When Bi₃Hg₃Pu₂ [P4̄m2] is calculated with DFT (r2SCAN), the unit cell volume is 219.0 Å³ and the number of formula units Z is 1.

We ran DFT (r2SCAN) on LaEuZr2O7 [Imma] and found that its cell volume (44 atoms) is 614.7 Å³ and its volume per atom is 13.97 Å³.

When Pt₃Se₄Te₂ [C2/m] is calculated with PET-MAD-S 1.6 (machine-learned potential), the unit cell volume is 432.2 Å³ and the number of formula units Z is 2.

When SnSeHBr [R3m] is calculated with vdW-DF2, the conventional cell volume (hexagonal axes, 12 atoms) is 278.2 Å³ and the volume per atom is 23.18 Å³.

We ran HISS on BiAg₃Se₄ [C2/m] and found that its volume of the unit cell is 375.5 Å³, its number of atoms in the cell is 16 and its volume per atom is 23.47 Å³.

When Pt2RhAl [P4/mmm] is calculated with DFT-PBEsol, the unit cell volume (Z = 1) is 56.70 Å³.

When HgZn [P-6m2] is calculated with DFT-PBE, the unit-cell volume is 41.89 Å³ and the number of formula units Z is 1.

When PbSnLa₂Cs₂F₁₂ [P3] is calculated with DFT-PBEsol, the unit cell volume (18 atoms) is 306.8 Å³.

We ran hybrid DFT (HSE06) on silica [P1] and found that its unit cell volume is 205.6 Å³, its number of formula units Z is 4 and its volume per atom is 17.13 Å³.

We ran hybrid DFT (HSE06) on Nb3Se4 [P63/m] and found that its unit cell volume (14 atoms) is 302.2 Å³ and its volume per atom is 21.58 Å³.

We ran MS-PBEl on Al₂Ti₆P [P6̄2m] and found that its unit cell volume is 146.9 Å³, its number of atoms in the cell is 9 and its volume per atom is 16.32 Å³.

When SnTiZr [I4/mmm] is calculated with DFT-PBE, the unit cell volume is 253.4 Å³ and the number of atoms in the cell is 12.